First-principles data

crystal; symmetry; system; method; remark; result; experiment
non-crystalline SiTe4; -; -; r2SCAN+rVV10; a learned potential made the glass; "S_vib(300 K) 5.48 k_B per atom; phonon zero-point energy 24.9 meV per atom"; -
PuAm6O12; R-3; -; r2SCAN; -; "energy above the hull (EAH) 0.0 meV per atom; cohesive energy 5.96 eV/atom; DOS at E_F 0.55 per eV per atom; Sommerfeld parameter γ from the bare DOS at E_F 24.5 mJ/(mol K²); mass density 11.03 g/cm³; E_form (SOC) -3.348 eV/atom"; -
zirconium monobromide (ZrBr); R-3m, rhombohedral; -; r2SCAN+rVV10; -; "energy above the hull (EAH) 0.0 meV per atom; cohesive energy 4.91 eV/atom; DOS at E_F 0.16 per eV per atom; Sommerfeld parameter γ from the bare DOS at E_F 0.74 mJ/(mol K²); mass density 5.66 g/cm³"; -
Ba2PdPtAu6; C2/m; -; r2SCAN; -; "energy above the hull (EAH) 36 meV per atom; cohesive energy 3.99 eV/atom; DOS at E_F 0.25 per eV per atom; Sommerfeld parameter γ from the bare DOS at E_F 5.9 mJ/(mol K²); mass density 11.94 g/cm³; E_form (SOC) -0.548 eV/atom"; -
CdInAsS; R3m; -; PBEsol; -; "lowest Γ-point phonon frequency excluding acoustic modes (imaginary reported as negative) 40.98 cm⁻¹; mean coefficient of linear thermal expansion at T = 300 K 5.760 ppm/K; mode-averaged Grüneisen parameter at T = 300 K 0.675; heat capacity at 300 K under constant pressure 94.40 J/(mol K); entropy (298.15 K) 150.48 J/(mol K)"; -
CrB-type YCo; Cmcm; -; PBEsol+DMFT; -; Sommerfeld coefficient γ 6.542 mJ/(mol K²); -
Pt5Ni7; P2; -; PBEsol+DMFT; -; Sommerfeld coefficient γ 116.09 mJ/(mol K²); -
non-crystalline C:H (89 at.% C and 11 at.% H, ρ = 3.221 g/cm³); -; -; r2SCAN+rVV10; "a learned potential made the glass; the glass is under strong stress"; "S_vib(300 K) 0.354 k_B per atom; phonon zero-point energy 196 meV per atom"; -
EuRuRhGe2; I-4m2; -; r2SCAN; -; "energy above the hull (EAH) 0.0 meV per atom; cohesive energy 5.11 eV/atom; DOS at E_F 0.61 per eV per atom; Sommerfeld parameter γ from the bare DOS at E_F 7.15 mJ/(mol K²); mass density 9.04 g/cm³"; -
cobalt monosilicide (CoSi); Pnma, orthorhombic; -; PBEsol+DMFT; -; Sommerfeld coefficient γ 4.668 mJ/(mol K²); CoSi (P213): Sommerfeld coefficient 1.3 mJ/(mol K²)
Sb-alloyed Cu5Sn4 (Sb site fraction 6/12 on the Sn sublattice); -; -; r2SCAN; -; "excess volume relative to the pure elements -8.20 %; formation energy 0.0234 eV/atom; signed distance to the convex hull of competing phases (negative if stable) 0.0464 eV/atom"; -
Cr1 Nb1 S1 Se4; P2_1/m, monoclinic; -; r2SCAN+rVV10; -; "energy above the hull (EAH) 0.0 meV per atom; cohesive energy 4.31 eV/atom; DOS at E_F 0.26 per eV per atom; Sommerfeld parameter γ from the bare DOS at E_F 4.20 mJ/(mol K²); mass density 5.57 g/cm³"; -
Hf1 Pt2 Zn1; I4/mmm, tetragonal; -; r2SCAN; -; "energy above the hull (EAH) 21 meV per atom; cohesive energy 5.77 eV/atom; DOS at E_F 0.09 per eV per atom; Sommerfeld parameter γ from the bare DOS at E_F 0.80 mJ/(mol K²); mass density 16.57 g/cm³; E_form (SOC) -0.957 eV/atom"; -
Al1 B1 La2 Pt6; I4mm, tetragonal; -; r2SCAN; -; "energy above the hull (EAH) 42 meV per atom; cohesive energy 6.20 eV/atom; DOS at E_F 0.15 per eV per atom; Sommerfeld parameter γ from the bare DOS at E_F 3.5 mJ/(mol K²); mass density 13.57 g/cm³; E_form (SOC) -0.985 eV/atom"; -
Cd1 F6 Hg1 Li1; P312, trigonal; -; r2SCAN; -; "energy above the hull (EAH) 77 meV per atom; cohesive energy 2.96 eV/atom; DOS at E_F 0.20 per eV per atom; Sommerfeld parameter γ from the bare DOS at E_F 4.23 mJ/(mol K²); mass density 5.98 g/cm³; E_form (SOC) -2.033 eV/atom"; -
Co2 Mg3 Tb4; P2/m, monoclinic; -; r2SCAN; -; "energy above the hull (EAH) 3 meV per atom; DOS at E_F 0.68 per eV per atom; Sommerfeld parameter γ from the bare DOS at E_F 14.40 mJ/(mol K²); mass density 6.32 g/cm³; net non-4f magnetic moment 0.00 μB per formula unit"; -
Ag1 Au2 Ba8 Rh1; P2/m, monoclinic; -; r2SCAN; -; "energy above the hull (EAH) 12 meV per atom; cohesive energy 3.01 eV/atom; DOS at E_F 0.63 per eV per atom; Sommerfeld parameter γ from the bare DOS at E_F 17.8 mJ/(mol K²); mass density 4.95 g/cm³; E_form (SOC) -0.388 eV/atom"; -
MnP-type molybdenum monoarsenide (MoAs); Pnma, orthorhombic; (001) plane strained biaxially by -2%; PBEsol+DMFT; -; Sommerfeld coefficient γ 2.920 mJ/(mol K²); -
Ga1 O1 Sr1; R-3m, rhombohedral; -; PET-MAD, harmonic, on a structure that the potential relaxed and DFT didn't; -; "upper edge divided by lower edge of the lowest-frequency gap in the phonon spectrum computed with a machine-learning force field (1 without a gap) 1.2; vibrational zero-point energy calculated with a machine learning force field 37.8 meV per atom; MLIP vibrational entropy S_vib at 298 K 90.0 J/(mol K)"; -
Ba1 Ca2 Zn3; P4/mmm, tetragonal; -; r2SCAN; -; "energy above the hull (EAH) 53 meV per atom; cohesive energy 1.96 eV/atom; DOS at E_F 0.71 per eV per atom; Sommerfeld parameter γ from the bare DOS at E_F 10.02 mJ/(mol K²); mass density 4.22 g/cm³"; -
Ca5 O15 Ta4; P-3c1, trigonal; -; r2SCAN; -; "vibrational entropy S_vib at T = 50 K 29 J/(mol K); vibrational entropy S_vib at T = 100 K 118 J/(mol K); vibrational entropy S_vib at T = 200 K 317 J/(mol K); vibrational entropy S_vib at T = 298 K 487 J/(mol K); vibrational entropy S_vib at T = 600 K 850 J/(mol K); vibrational entropy S_vib at T = 1000 K 1140 J/(mol K)"; -
Ge1 Y2 Zn5; Cmcm, orthorhombic; -; r2SCAN; -; "energy above the hull (EAH) 0.0 meV per atom; cohesive energy 2.97 eV/atom; DOS at E_F 0.34 per eV per atom; Sommerfeld parameter γ from the bare DOS at E_F 6.40 mJ/(mol K²); mass density 6.55 g/cm³"; -
Cr2 S4 V1; Pbam, orthorhombic; -; r2SCAN; -; "energy above the hull (EAH) 70 meV per atom; cohesive energy 4.44 eV/atom; DOS at E_F 0.38 per eV per atom; Sommerfeld parameter γ from the bare DOS at E_F 6.30 mJ/(mol K²); mass density 3.98 g/cm³"; -
Co2 Pd1 S4; Fd-3m, cubic; -; r2SCAN; -; "energy above the hull (EAH) 31 meV per atom; cohesive energy 4.10 eV/atom; DOS at E_F 0.53 per eV per atom; Sommerfeld parameter γ from the bare DOS at E_F 8.82 mJ/(mol K²); mass density 5.40 g/cm³"; -
Co1 F6 Mg1; R-3, rhombohedral; -; r2SCAN+U; -; "vibrational entropy S_vib at T = 50 K 8.0 J/(mol K); vibrational entropy S_vib at T = 100 K 36.0 J/(mol K); vibrational entropy S_vib at T = 200 K 100.8 J/(mol K); vibrational entropy S_vib at T = 298 K 156.8 J/(mol K); vibrational entropy S_vib at T = 600 K 278.4 J/(mol K); vibrational entropy S_vib at T = 1000 K 376.0 J/(mol K)"; -
Au1 Zn3 Zr2; Fmmm, orthorhombic; -; r2SCAN; -; "energy above the hull (EAH) 37 meV per atom; cohesive energy 3.62 eV/atom; DOS at E_F 0.54 per eV per atom; Sommerfeld parameter γ from the bare DOS at E_F 7.56 mJ/(mol K²); mass density 9.15 g/cm³; E_form (SOC) -0.434 eV/atom"; -
calcium metatantalate (CaTa2O6); C2/m, monoclinic; -; r2SCAN; -; "vibrational entropy S_vib at T = 50 K 12.6 J/(mol K); vibrational entropy S_vib at T = 100 K 46.8 J/(mol K); vibrational entropy S_vib at T = 200 K 119.7 J/(mol K); vibrational entropy S_vib at T = 298 K 180.9 J/(mol K); vibrational entropy S_vib at T = 600 K 314.1 J/(mol K); vibrational entropy S_vib at T = 1000 K 422.1 J/(mol K)"; -
Al2 Ta1 Ti1; Cmmm, orthorhombic; -; r2SCAN; -; "lowest Γ-point phonon frequency excluding acoustic modes (imaginary reported as negative) 130.4 cm⁻¹; mean coefficient of linear thermal expansion at T = 300 K 7.480 ppm/K; mode-averaged Grüneisen parameter at T = 300 K 1.405; heat capacity at 300 K under constant pressure 91.72 J/(mol K); entropy (298.15 K) 105.20 J/(mol K)"; -
Sc1 Y7; Fm-3m, cubic; -; r2SCAN; -; "energy above the hull (EAH) 76 meV per atom; cohesive energy 4.03 eV/atom; DOS at E_F 1.30 per eV per atom; Sommerfeld parameter γ from the bare DOS at E_F 24.40 mJ/(mol K²); mass density 4.22 g/cm³"; -
B1 Ir2; Fdd2, orthorhombic; -; r2SCAN; -; "energy above the hull (EAH) 86 meV per atom; cohesive energy 6.93 eV/atom; DOS at E_F 0.84 per eV per atom; Sommerfeld parameter γ from the bare DOS at E_F 5.97 mJ/(mol K²); mass density 17.94 g/cm³; E_form (SOC) -0.101 eV/atom"; -
Ca3 P4 Rh4; I-43m, cubic; -; r2SCAN; -; "energy above the hull (EAH) 96 meV per atom; cohesive energy 4.82 eV/atom; DOS at E_F 0.60 per eV per atom; Sommerfeld parameter γ from the bare DOS at E_F 15.5 mJ/(mol K²); mass density 5.53 g/cm³"; -
Pd5 Si1 Zn2; Pbam, orthorhombic; -; r2SCAN; -; "energy above the hull (EAH) 0.0 meV per atom; cohesive energy 4.12 eV/atom; DOS at E_F 0.23 per eV per atom; Sommerfeld parameter γ from the bare DOS at E_F 4.40 mJ/(mol K²); mass density 10.18 g/cm³"; -